Simulation summary

compound  space group  method  volume of the unit cell (4 atoms) [Å³]
SrMgSbI  P3m1  DFT (r2SCAN)  147.5